Mg2CaBN3 (P63/mmc) by r²SCAN => volume of the unit cell (14 atoms) 200.6 Å³, volume per atom 14.33 Å³
delafossite AlCuO₂ (R3̄m) by DFT-LDA => volume of the conventional unit cell (hexagonal axes) 115.5 Å³, number of atoms in the cell 12
AgZrBa₄O₈ (Cmmm) by SevenNet-0 (machine-learned potential) => conventional cell volume (28 atoms) 488.3 Å³
Si₃Te₄ (R3̄m) by r2SCAN+rVV10 => cell volume (hexagonal axes) 535.5 Å³, number of atoms in the cell 21, volume per atom 25.50 Å³
InBP₂ (P3m1) by r²SCAN => cell volume V (4 atoms) 72.57 Å³, volume per atom 18.14 Å³
Zn₃Cu₄ (R3̄m) by r²SCAN => volume of the unit cell (hexagonal axes) 259.8 Å³, number of atoms in the cell 21
Ca₂Si (P6₃/mmc) by HSE06+D3 => volume of the unit cell (Z = 2) 179.1 Å³
Pb₅SSe₃Te (R3m) by PBE0-1/3 => unit cell volume (hexagonal axes) 888.5 Å³, number of formula units Z 3